compound	symmetry	case	functional	remark	result
Zr6FeCo	Amm2, no. 38	-	DFT-r2SCAN	-	orbital-resolved DOS at E_F for Zr 4d (eV⁻¹ per Zr atom) 0.77; orbital-resolved DOS at E_F for Fe 3d (eV⁻¹ per Fe atom) 0.50; orbital-resolved DOS at E_F for Co 3d (eV⁻¹ per Co atom) 0.50
LiAlZr2O6	Pmm2, no. 25	-	DFT-r2SCAN	-	formation energy -3.10 eV per atom
A15 Nb3Pt	Pm-3n	Ni substituting for Pt, 12.5% Ni	r2SCAN+rVV10+SOC	doubtful: the average over energy may be far from the value at the Fermi level itself, and can even change the other way	N(E) within ~0.4 eV of E_F 1.030 states/eV per atom
Ir3Mg	Cmmm, no. 65	-	vdW-DF-cx	-	atomic volume 14.4 Å^3/atom